{"formula": "Ru (11-20)/monolayer SnS", "xc": "r2SCAN+rVV10", "remark": "the sheet didn't stay whole", "work of adhesion W_adh for rigid separation [J/m²]": 4.138, "interlayer distance [Å]": 1.605, "WF of the contact [eV]": 4.438, "vacuum level shift on adding the 2D layer [eV]": -0.301}
{"formula": "monolayer MoS2 on PtTe", "xc": "r2SCAN+rVV10", "work of adhesion W_adh for rigid separation [J/m²]": 0.340, "interlayer distance [Å]": 3.354, "WF of the contact [eV]": 4.783, "vacuum level shift on adding the 2D layer [eV]": 0.196}
{"formula": "Sc (10-10)/monolayer TiS3", "xc": "r2SCAN+rVV10", "remark": "the sheet didn't stay whole", "work of adhesion W_adh for rigid separation [J/m²]": 4.44, "WF of the contact [eV]": 3.72, "vacuum level shift on adding the 2D layer [eV]": 1.15}
{"formula": "Ti (10-10)/monolayer GaTe", "xc": "r2SCAN+rVV10", "remark": "the sheet didn't stay whole", "work of adhesion W_adh for rigid separation [J/m²]": 4.23, "interlayer distance [Å]": 1.56, "WF of the contact [eV]": 3.73, "vacuum level shift on adding the 2D layer [eV]": 1.08}
{"formula": "Zr (10-10)/monolayer SnSe2", "xc": "r2SCAN+rVV10", "remark": "the sheet didn't stay whole", "work of adhesion W_adh for rigid separation [J/m²]": 7.011, "interlayer distance [Å]": 0.953, "WF of the contact [eV]": 3.811, "vacuum level shift on adding the 2D layer [eV]": 1.411}
{"formula": "monolayer SnSe2 on Pt3Sn(111)", "xc": "r2SCAN+rVV10", "work of adhesion W_adh for rigid separation [J/m²]": 1.464, "interlayer distance [Å]": 2.392, "WF of the contact [eV]": 5.282, "vacuum level shift on adding the 2D layer [eV]": -0.251}
{"formula": "Pt (111)/monolayer WSSe (S side down)", "xc": "r2SCAN+rVV10", "work of adhesion W_adh for rigid separation [J/m²]": 1.045, "interlayer distance [Å]": 2.386, "WF of the contact [eV]": 5.807, "vacuum level shift on adding the 2D layer [eV]": -1.627}
{"formula": "Sc (10-10)/monolayer GaTe", "xc": "r2SCAN+rVV10", "remark": "the sheet didn't stay whole", "work of adhesion W_adh for rigid separation [J/m²]": 4.563, "interlayer distance [Å]": 1.108, "WF of the contact [eV]": 3.659, "vacuum level shift on adding the 2D layer [eV]": 1.037}